First-principles data

According to r²SCAN, Y₂RhIrB₂N₂ [P4̄m2, tetragonal] has a G-modulus of 102 GPa, a Young modulus of 263 GPa, a Poisson's ratio ν of 0.29, a ρ of 8.48 g/cm³, a bulk modulus of 209 GPa and an A^U of 0.24. At the r²SCAN level, L10 PdAg shows a G-modulus of 44 GPa and a Young modulus of 118 GPa.